| formula | symmetry | method | reflectance (450 nm) [%] | reflectance (550 nm) [%] | reflectance (633 nm) [%] | reflectance (650 nm) [%] |
|---|---|---|---|---|---|---|
| Hf₄BN₃ | Pm3̄m | r²SCAN | 35 | 47 | 51 | 50 |
| ScNb5Ru6 | P2/m | r²SCAN | 59 | 58 | 55 | 55 |
| W₅As₄ | I4/m | r²SCAN | 44 | 48 | 53 | 53 |
| SrPd₃Te | I4mm | r²SCAN | 43 | 49 | 45 | 45 |